First-principles data

Within r2SCAN, harmonic, at constant volume, titanium(IV) carbonate (Ti(CO<sub>3</sub>)<sub>2</sub>) (P2<sub>1</sub>/c, No. 14) is found to have a harmonic heat capacity at 298 K by r2SCAN of 131.4 J/(mol K).
Sc2SnP (Cmcm) was studied in r²SCAN, where its energy above hull equals 77 meV/atom, its cohesive energy equals 4.79 eV/atom, its states at Fermi level equals 0.38 per eV per atom, its unenhanced Sommerfeld coefficient equals 3.60 mJ/(mol K²), its density equals 4.63 g/cm³ and its formation energy with spin-orbit coupling equals -1.118 eV/atom.